IrC (space group P6<sub>3</sub>/mmc), on the lattice of IrB by DFT (PBEsol) (remark: doubtful) => mean Fermi speed 3.315 10⁵ m/s
PbSnIn<sub>2</sub> (space group I-4m2) by PBEsol+D3(BJ) (remark: doubtful) => mean Fermi speed 9.663 10⁵ m/s
ZnCuIrRu (space group F-43m) by v2-sregTM => mean Fermi speed 2.232 10⁵ m/s
Hg2Zn (space group P-3m1) by mTASK (remark: doubtful) => mean Fermi speed 13.33 10⁵ m/s
alpha-nickel(II) sulfide, -2.25% biaxial strain in the (0001) plane by DFT (r2SCAN) (remark: doubtful) => mean Fermi speed 3.442 10⁵ m/s
CuPtAl2 (space group Cmmm) by N12 (remark: doubtful) => mean Fermi speed 10.63 10⁵ m/s
Ga (space group R-3m) by DFT (r2SCAN) (remark: doubtful) => mean Fermi speed 13.53 10⁵ m/s
AlZnBa<sub>2</sub> (space group Imm2) by SCAN+rVV10 => mean Fermi speed 3.822 10⁵ m/s
AuCa<sub>2</sub>B (space group R3m), on the lattice of Ca2IrB by rSCAN (remark: doubtful) => mean Fermi speed 4.222 10⁵ m/s
CuNiSr<sub>2</sub> (space group R3m), on the lattice of Sr2AuCu by DFT (r2SCAN) (remark: doubtful) => mean Fermi speed 3.857 10⁵ m/s, free-carrier plasma energy in the c direction 3.479 eV, (ρλ)_c 23.41 10⁻¹⁶ Ω m²
PdAu (space group I4<sub>1</sub>/amd) by hybrid DFT (HSE06) (remark: doubtful) => mean Fermi speed 7.721 10⁵ m/s
PdCu2Si (space group I-4m2) by DFT (PBEsol) (remark: doubtful) => mean Fermi speed 6.936 10⁵ m/s
CaTiPd2 (space group P4/mmm) by DFT (r2SCAN) (remark: doubtful) => mean Fermi speed 3.415 10⁵ m/s
alpha-cobalt (space group P6<sub>3</sub>/mmc) by DFT (LDA) (remark: doubtful) => mean Fermi speed 3.627 10⁵ m/s